Computed values

When LaMgAg₂ (space group P6₃/mmc, no. 194) is calculated with r2SCAN meta-GGA, the ⟨q_Bader⟩(La) is 1.41 e, the ⟨q_Bader⟩(Mg) is 1.32 e and the ⟨q_Bader⟩(Ag) is -1.37 e.
When La2CoCu3 (space group Pmm2) is calculated with r2SCAN meta-GGA, the ⟨q_Bader⟩(La) is 1.39 e, the ⟨q_Bader⟩(Co) is -0.70 e and the ⟨q_Bader⟩(Cu) is -0.69 e.
When arsenopyrite-type iridium dinitride is calculated with r2SCAN meta-GGA, the ⟨q_Bader⟩(Ir) is 1.33 e and the ⟨q_Bader⟩(N) is -0.67 e.
When Cs₃K₂NpF₉ (space group P3̄m1, no. 164) is calculated with r2SCAN+U, the ⟨q_Bader⟩(Cs) is 0.91 e, the ⟨q_Bader⟩(K) is 0.88 e, the ⟨q_Bader⟩(Np) is 2.76 e and the ⟨q_Bader⟩(F) is -0.81 e.
When Au5ZnBi (space group P4/mmm) is calculated with r2SCAN meta-GGA, the ⟨q_Bader⟩(Au) is -0.27 e, the ⟨q_Bader⟩(Zn) is 0.72 e and the ⟨q_Bader⟩(Bi) is 0.64 e.
We ran r2SCAN meta-GGA on NbCoNi (space group Cmcm, no. 63) and found that its ⟨q_Bader⟩(Nb) is 1.04 e, its ⟨q_Bader⟩(Co) is -0.54 e and its ⟨q_Bader⟩(Ni) is -0.51 e.
We ran r2SCAN meta-GGA on SrCuGa (space group P-62m) and found that its ⟨q_Bader⟩(Sr) is 1.27 e, its ⟨q_Bader⟩(Cu) is -0.76 e and its ⟨q_Bader⟩(Ga) is -0.51 e.
We ran r2SCAN+rVV10 on Ca₆Ge₂NS (space group P2₁/c, no. 14) and found that its ⟨q_Bader⟩(Ca) is 1.37 e, its ⟨q_Bader⟩(Ge) is -2.27 e, its ⟨q_Bader⟩(N) is -2.08 e and its ⟨q_Bader⟩(S) is -1.61 e.
When Mg₂Pd₄Zn₃ (space group C2/m, no. 12) is calculated with r2SCAN meta-GGA, the ⟨q_Bader⟩(Mg) is 1.60 e, the ⟨q_Bader⟩(Pd) is -0.93 e and the ⟨q_Bader⟩(Zn) is 0.18 e.
When LaIn (space group Cmcm) is calculated with r2SCAN meta-GGA, the ⟨q_Bader⟩(La) is 1.34 e and the ⟨q_Bader⟩(In) is -1.34 e.
When iron triantimonide skutterudite is calculated with r2SCAN meta-GGA, the ⟨q_Bader⟩(Fe) is 0.08 e and the ⟨q_Bader⟩(Sb) is -0.03 e.
When Pd₂Au₅Zn₅ (space group C2/m, no. 12) is calculated with r2SCAN meta-GGA, the ⟨q_Bader⟩(Pd) is -0.39 e, the ⟨q_Bader⟩(Au) is -0.44 e and the ⟨q_Bader⟩(Zn) is 0.59 e.